Computed values

formula  space group  case  functional  remark  result  experiment
NiAsSe  Pca2_1, #29  -  r2SCAN meta-GGA  -  real relative permittivity (n² − k²) at 633 nm 7.6; imaginary part of the dielectric function at 633 nm 21  -
MgAl2TiO6  R3  Co on Mg's site  r²SCAN with HSE06 band edges  -  number of unpaired electrons per defect of charge +3 2; number of unpaired electrons per defect of charge +2 1; number of unpaired electrons per defect of charge +1 0.00; number of unpaired electrons per defect of charge 0 3; number of unpaired electrons per defect of charge -1 2  -
Li2SrOs2O7  I4/mmm, #139  -  r2SCAN meta-GGA  -  maximum local spin magnetic moment μ_spin within a sphere 1.03 μB  -
Sr2GaGeN  P2_1/m, #11  temp. 600 K  r2SCAN meta-GGA  -  median group velocity of heat-carrying phonons along the direction of highest thermal conductivity 1.7 km s⁻¹; κ-weighted median phonon lifetime for transport along the most conductive direction 4.8 ps  -
La2Pt3As  Fmmm, #69  -  r2SCAN meta-GGA  -  R at λ = 450 nm 47 %; R at λ = 550 nm 46 %; R at λ = 633 nm 52 %; R at λ = 650 nm 52 %  -
Bi15Sc16WO48  R3, #146  -  r2SCAN meta-GGA  -  B0 104 GPa  -
PtNi5  P-6m2  -  r2SCAN meta-GGA  doubtful: the run may have ended in a false, metastable or unconverged electronic or spin state  lowest ω_opt(Γ) (< 0 if imaginary) -318.3 cm⁻¹  -
Sn2Ge3Se2S3  Cm, #8  -  GGA-PBEsol  -  E_form -0.32 eV per atom  -
Ta3Pd2  I4/mmm  -  HSE06 hybrid DFT  -  calculated energy band gap 0.00 eV  -
Ba2Au15In2  R-3m, #166  -  r2SCAN meta-GGA  -  plasma frequency ωp 3.98 eV; square root of the mean-square Fermi velocity 5.71 ×10⁵ m/s; figure of merit ρ0λ 19.2 ×10⁻¹⁶ Ω m²; plasma frequency along the direction where it is lowest 3.51 eV; maximum Drude plasma frequency 4.78 eV; resistivity × MFP along the best axis 14.2 ×10⁻¹⁶ Ω m²  -
WMo3Se8  P-6m2  -  HSE06+D3  -  calculated energy band gap 1.12 eV  -
RbBa2TaO5  Immm, #71  -  optB88-vdW  doubtful  hole effective mass (harmonic mean over directions) 3.304 m_0  -
bixbyite Y2O3  -  Al incorporated on the Y sublattice neighboring Ge incorporated on the Y sublattice (Al_Y–Ge_Y)  HSE06 hybrid DFT  -  pair binding energy for Al_Y (q = +1) + Ge_Y (q = +1) → (Al_Y-Ge_Y) (q = +2) (energy cost of separating the pair) 0.61 eV; pair binding energy for Al_Y (q = 0) + Ge_Y (q = +1) → (Al_Y-Ge_Y) (q = +1) (energy cost of separating the pair) 0.56 eV; pair binding energy for Al_Y (q = 0) + Ge_Y (q = -1) → (Al_Y-Ge_Y) (q = -1) (energy cost of separating the pair) 0.67 eV  -
Ti3CrC4  R-3m, #166  -  SCAN+rVV10  -  net spin moment 0.19 μB/atom  -
BaTaAsO6  P312, #149  -  r2SCAN meta-GGA  -  conduction-band Fröhlich electron–phonon coupling constant 3.01; electron-polaron binding energy Eb 169 meV; electron polaron mass 1.3 m_0; αh 4.51; hole polaron stabilization energy 274 meV; hole polaron effective mass 6.4 m_0  -
LiSGaF (LiSrGaF6)  -  -  r2SCAN meta-GGA  -  nearest-neighbour bond length d(Ga–F) 1.89 Å; nearest-neighbour bond length d(Li–F) 2.01 Å; nearest-neighbour bond length d(Sr–F) 2.43 Å  -
CaAlIO6  P-31c, #163  -  r2SCAN meta-GGA  -  electric field gradient (EFG) Vzz at calcium nuclei -1.75 ×10²¹ V/m²; (Vxx − Vyy)/Vzz at the Ca site 0.00; Ca quadrupolar coupling constant CQ (absolute value) 1.72 MHz; Ca NQR frequency ν_NQR (highest line) 0.369 MHz; electric field gradient (EFG) Vzz at aluminum nuclei 0.54 ×10²¹ V/m²; (Vxx − Vyy)/Vzz at the Al site 0.00  -
CaZnOS  P63mc  on the r2SCAN structure  B3LYP  -  calculated energy band gap 4.41 eV  band gap 3.7 eV (hexagonal)
Ni9PdAl2  P4/mmm, #123  -  r2SCAN meta-GGA  -  PDOS(EF) of nickel 3d orbitals per eV per atom of Ni 0.78; PDOS(EF) of palladium 4d orbitals per eV per atom of Pd 0.64; PDOS(EF) of aluminum 3p orbitals per eV per atom of Al 0.16  -
Ti3InH  Pm-3m, #221  -  r2SCAN meta-GGA  -  net spin moment 0.00 μB/atom  -
PaTeI2  Cm  -  r²SCAN+rVV10  -  hole effective mass along [010] 0.70 m_0; hole effective mass along a 2.3 m_0  -
corundum (Al2O3)  -  C incorporated on the O sublattice neighboring Ga incorporated on the Al sublattice (C_O–Ga_Al)  HSE06 hybrid DFT  -  total spin moment for q = 0 2 μB  -
BiZnO2F  P2_1/m, #11  -  r²SCAN+rVV10  -  mean net atomic charge of Bi from Bader analysis 1.90 e; mean net atomic charge of Zn from Bader analysis 1.39 e; mean net atomic charge of O from Bader analysis -1.24 e; mean net atomic charge of F from Bader analysis -0.80 e  -
LaScIn2N4  C2/m, #12  -  PET-OMat-S+D3(BJ) (machine-learned potential)  -  B0 135 GPa  -
Magnéli phase V4O7  -  -  r²SCAN+U  -  E_form -2.51 eV per atom  formation enthalpy -631 kcal/mol (298 K)
LaCeAl2O6  R32, #155  -  r²SCAN+U  -  distance to the convex hull 0.0 meV atom⁻¹; crystal density 6.58 g/cm3  -
Nb2CrMn  Fm-3m, #225  [001] axis strained uniaxially by +1%  HSE06 hybrid DFT  -  calculated energy band gap 0.00 eV  -
HfReSi  P-62m, #189  -  TPSS  -  E_form -0.83 eV per atom  -
polar orthorhombic HfO2  Pca2_1, #29  Ta incorporated on the Hf sublattice (Ta_Hf)  PBE0  some electrons of Ta_Hf(-4) may be the host's own; some electrons of Ta_Hf(-5) may be the host's own; Ta_Hf(-5) may not be converged  (4−/5−) transition level above the valence band 6.12 eV  -
PbFCl-type NdSF  -  positive charge carriers (holes)  r²SCAN + SOC  -  (PF/τ)_max (300 K, abs(S) ≥ 100 μV/K) 8.4 ×10¹⁰ W/(m K² s)  -
Ga2AlIn2Sb5  R3m, #160  -  GGA-PBEsol  -  lowest ω_opt(Γ) (< 0 if imaginary) 27.41 cm⁻¹  -
Li4GaCr3O8  P2/m  -  HSE06 hybrid DFT  -  maximum absolute site-projected moment within Cr spheres 2.45 μB  -